Simulation summary

crystal  space group  theory  result
BaZr4P6O24  R-3  r2SCAN  298 K rms displacement ⟨u_c²⟩^(1/2) of barium atoms 0.068 Å; square root of the mean-square displacement (MSD) of Ba along an axis normal to c at 298 K 0.214 Å; 298 K rms displacement ⟨u_c²⟩^(1/2) of zirconium atoms 0.064 Å; square root of the mean-square displacement (MSD) of Zr along an axis normal to c at 298 K 0.073 Å; 298 K rms displacement ⟨u_c²⟩^(1/2) of phosphorus atoms 0.076 Å; square root of the mean-square displacement (MSD) of P along an axis normal to c at 298 K 0.075 Å
AlCd2AgSe4  I-42m  r²SCAN+rVV10  298 K rms displacement ⟨u_c²⟩^(1/2) of selenium atoms 0.131 Å; square root of the mean-square displacement (MSD) of Se along an axis normal to c at 298 K 0.124 Å
Cu4Tl3NaTe2O12  C2/m  r2SCAN  square root of the a-axis mean-square displacement of Na at 298 K 0.113 Å; rms displacement of Na along the b axis at 298 K 0.147 Å; 298 K rms displacement ⟨u_c²⟩^(1/2) of sodium atoms 0.111 Å; square root of the a-axis mean-square displacement of Tl at 298 K 0.175 Å; rms displacement of Tl along the b axis at 298 K 0.211 Å; 298 K rms displacement ⟨u_c²⟩^(1/2) of thallium atoms 0.186 Å
Al2CuAgS4  I-42m  r2SCAN  298 K rms displacement ⟨u_c²⟩^(1/2) of sulfur atoms 0.096 Å; square root of the mean-square displacement (MSD) of S along an axis normal to c at 298 K 0.098 Å
Ti3NiZnMgO9  P3  r²SCAN+U  298 K rms displacement ⟨u_c²⟩^(1/2) of titanium atoms 0.063 Å; square root of the mean-square displacement (MSD) of Ti along an axis normal to c at 298 K 0.062 Å; 298 K rms displacement ⟨u_c²⟩^(1/2) of oxygen atoms 0.074 Å; square root of the mean-square displacement (MSD) of O along an axis normal to c at 298 K 0.070 Å
TaAl3Sr3Si2O14  P321  r2SCAN  298 K rms displacement ⟨u_c²⟩^(1/2) of silicon atoms 0.068 Å; square root of the mean-square displacement (MSD) of Si along an axis normal to c at 298 K 0.070 Å; 298 K rms displacement ⟨u_c²⟩^(1/2) of oxygen atoms 0.085 Å; square root of the mean-square displacement (MSD) of O along an axis normal to c at 298 K 0.093 Å
PuB2H8  R-3m  r2SCAN  298 K rms displacement ⟨u_c²⟩^(1/2) of plutonium atoms 0.098 Å; square root of the mean-square displacement (MSD) of Pu along an axis normal to c at 298 K 0.115 Å; 298 K rms displacement ⟨u_c²⟩^(1/2) of boron atoms 0.099 Å; square root of the mean-square displacement (MSD) of B along an axis normal to c at 298 K 0.118 Å; 298 K rms displacement ⟨u_c²⟩^(1/2) of hydrogen atoms 0.176 Å; square root of the mean-square displacement (MSD) of H along an axis normal to c at 298 K 0.178 Å
AlBeNa3Si2O8  P21212  r2SCAN  square root of the a-axis mean-square displacement of O at 298 K 0.090 Å; rms displacement of O along the b axis at 298 K 0.092 Å; 298 K rms displacement ⟨u_c²⟩^(1/2) of oxygen atoms 0.091 Å
MnSeO4  Cmcm  r²SCAN+U  square root of the a-axis mean-square displacement of Mn at 298 K 0.104 Å; rms displacement of Mn along the b axis at 298 K 0.096 Å; 298 K rms displacement ⟨u_c²⟩^(1/2) of manganese atoms 0.088 Å; square root of the a-axis mean-square displacement of Se at 298 K 0.072 Å; rms displacement of Se along the b axis at 298 K 0.081 Å; 298 K rms displacement ⟨u_c²⟩^(1/2) of selenium atoms 0.088 Å
Sr9Cu2Zn4O14  C2/m  r2SCAN  square root of the a-axis mean-square displacement of Zn at 298 K 0.083 Å; rms displacement of Zn along the b axis at 298 K 0.077 Å; 298 K rms displacement ⟨u_c²⟩^(1/2) of zinc atoms 0.080 Å; square root of the a-axis mean-square displacement of O at 298 K 0.087 Å; rms displacement of O along the b axis at 298 K 0.090 Å; 298 K rms displacement ⟨u_c²⟩^(1/2) of oxygen atoms 0.098 Å
Ca3PN  Pnma  r2SCAN  square root of the a-axis mean-square displacement of N at 298 K 0.082 Å; rms displacement of N along the b axis at 298 K 0.080 Å; 298 K rms displacement ⟨u_c²⟩^(1/2) of nitrogen atoms 0.083 Å
ZrMg2O4  C2/m  r2SCAN  square root of the a-axis mean-square displacement of Mg at 298 K 0.071 Å; rms displacement of Mg along the b axis at 298 K 0.071 Å; 298 K rms displacement ⟨u_c²⟩^(1/2) of magnesium atoms 0.076 Å; square root of the a-axis mean-square displacement of Zr at 298 K 0.077 Å; rms displacement of Zr along the b axis at 298 K 0.061 Å; 298 K rms displacement ⟨u_c²⟩^(1/2) of zirconium atoms 0.067 Å
TiMnLa2O6  P21/c  r²SCAN+U  square root of the a-axis mean-square displacement of Ti at 298 K 0.064 Å; rms displacement of Ti along the b axis at 298 K 0.066 Å; 298 K rms displacement ⟨u_c²⟩^(1/2) of titanium atoms 0.064 Å; square root of the a-axis mean-square displacement of O at 298 K 0.085 Å; rms displacement of O along the b axis at 298 K 0.088 Å; 298 K rms displacement ⟨u_c²⟩^(1/2) of oxygen atoms 0.087 Å
Al2ZnGeN4  I-42m  r2SCAN  298 K rms displacement ⟨u_c²⟩^(1/2) of zinc atoms 0.069 Å; square root of the mean-square displacement (MSD) of Zn along an axis normal to c at 298 K 0.065 Å; 298 K rms displacement ⟨u_c²⟩^(1/2) of aluminum atoms 0.058 Å; square root of the mean-square displacement (MSD) of Al along an axis normal to c at 298 K 0.057 Å; 298 K rms displacement ⟨u_c²⟩^(1/2) of germanium atoms 0.052 Å; square root of the mean-square displacement (MSD) of Ge along an axis normal to c at 298 K 0.053 Å
AlB2-type MgB2  -  r2SCAN  298 K rms displacement ⟨u_c²⟩^(1/2) of magnesium atoms 0.072 Å; square root of the mean-square displacement (MSD) of Mg along an axis normal to c at 298 K 0.069 Å; 298 K rms displacement ⟨u_c²⟩^(1/2) of boron atoms 0.071 Å; square root of the mean-square displacement (MSD) of B along an axis normal to c at 298 K 0.060 Å
Sr3BaSb2O  I4mm  r²SCAN+rVV10  298 K rms displacement ⟨u_c²⟩^(1/2) of oxygen atoms 0.135 Å; square root of the mean-square displacement (MSD) of O along an axis normal to c at 298 K 0.089 Å
YPSe3S  P-1  r²SCAN+rVV10  square root of the a-axis mean-square displacement of Y at 298 K 0.105 Å; rms displacement of Y along the b axis at 298 K 0.121 Å; 298 K rms displacement ⟨u_c²⟩^(1/2) of yttrium atoms 0.141 Å; square root of the a-axis mean-square displacement of P at 298 K 0.104 Å; rms displacement of P along the b axis at 298 K 0.108 Å; 298 K rms displacement ⟨u_c²⟩^(1/2) of phosphorus atoms 0.130 Å
AgMgRuF6  P-31c  r2SCAN  298 K rms displacement ⟨u_c²⟩^(1/2) of fluorine atoms 0.153 Å; square root of the mean-square displacement (MSD) of F along an axis normal to c at 298 K 0.130 Å
ordered InSb0.5P0.5  I-42d  r²SCAN+rVV10  298 K rms displacement ⟨u_c²⟩^(1/2) of indium atoms 0.114 Å; square root of the mean-square displacement (MSD) of In along an axis normal to c at 298 K 0.114 Å; 298 K rms displacement ⟨u_c²⟩^(1/2) of antimony atoms 0.111 Å; square root of the mean-square displacement (MSD) of Sb along an axis normal to c at 298 K 0.106 Å; 298 K rms displacement ⟨u_c²⟩^(1/2) of phosphorus atoms 0.101 Å; square root of the mean-square displacement (MSD) of P along an axis normal to c at 298 K 0.105 Å
VMnCuS4  Imma  r2SCAN  square root of the a-axis mean-square displacement of Cu at 298 K 0.094 Å; rms displacement of Cu along the b axis at 298 K 0.094 Å; 298 K rms displacement ⟨u_c²⟩^(1/2) of copper atoms 0.093 Å; square root of the a-axis mean-square displacement of Mn at 298 K 0.082 Å; rms displacement of Mn along the b axis at 298 K 0.079 Å; 298 K rms displacement ⟨u_c²⟩^(1/2) of manganese atoms 0.080 Å
MnCuAg2O4  P2/m  r²SCAN+U  square root of the a-axis mean-square displacement of Ag at 298 K 0.118 Å; rms displacement of Ag along the b axis at 298 K 0.095 Å; 298 K rms displacement ⟨u_c²⟩^(1/2) of silver atoms 0.077 Å; square root of the a-axis mean-square displacement of Cu at 298 K 0.076 Å; rms displacement of Cu along the b axis at 298 K 0.069 Å; 298 K rms displacement ⟨u_c²⟩^(1/2) of copper atoms 0.088 Å
Gd2GeO5  Pnma  r2SCAN  square root of the a-axis mean-square displacement of Gd at 298 K 0.068 Å; rms displacement of Gd along the b axis at 298 K 0.060 Å; 298 K rms displacement ⟨u_c²⟩^(1/2) of gadolinium atoms 0.068 Å; square root of the a-axis mean-square displacement of Ge at 298 K 0.060 Å; rms displacement of Ge along the b axis at 298 K 0.067 Å; 298 K rms displacement ⟨u_c²⟩^(1/2) of germanium atoms 0.057 Å
Mn3Rb2Se4  Ibam  r²SCAN+rVV10  square root of the a-axis mean-square displacement of Se at 298 K 0.119 Å; rms displacement of Se along the b axis at 298 K 0.120 Å; 298 K rms displacement ⟨u_c²⟩^(1/2) of selenium atoms 0.120 Å
InGeF7  P21  r2SCAN  square root of the a-axis mean-square displacement of F at 298 K 0.114 Å; rms displacement of F along the b axis at 298 K 0.110 Å; 298 K rms displacement ⟨u_c²⟩^(1/2) of fluorine atoms 0.106 Å
U3CuO10  P-1  r2SCAN  square root of the a-axis mean-square displacement of O at 298 K 0.106 Å; rms displacement of O along the b axis at 298 K 0.107 Å; 298 K rms displacement ⟨u_c²⟩^(1/2) of oxygen atoms 0.103 Å
La2OSeF2  P63/m  r2SCAN  298 K rms displacement ⟨u_c²⟩^(1/2) of fluorine atoms 0.094 Å; square root of the mean-square displacement (MSD) of F along an axis normal to c at 298 K 0.100 Å
MgCu2SiS4  Pmn21  r2SCAN  square root of the a-axis mean-square displacement of Si at 298 K 0.085 Å; rms displacement of Si along the b axis at 298 K 0.085 Å; 298 K rms displacement ⟨u_c²⟩^(1/2) of silicon atoms 0.083 Å; square root of the a-axis mean-square displacement of S at 298 K 0.094 Å; rms displacement of S along the b axis at 298 K 0.095 Å; 298 K rms displacement ⟨u_c²⟩^(1/2) of sulfur atoms 0.092 Å
NiPtHfO6  P42nm  r²SCAN+U  298 K rms displacement ⟨u_c²⟩^(1/2) of nickel atoms 0.060 Å; square root of the mean-square displacement (MSD) of Ni along an axis normal to c at 298 K 0.066 Å; 298 K rms displacement ⟨u_c²⟩^(1/2) of platinum atoms 0.052 Å; square root of the mean-square displacement (MSD) of Pt along an axis normal to c at 298 K 0.056 Å; 298 K rms displacement ⟨u_c²⟩^(1/2) of hafnium atoms 0.068 Å; square root of the mean-square displacement (MSD) of Hf along an axis normal to c at 298 K 0.072 Å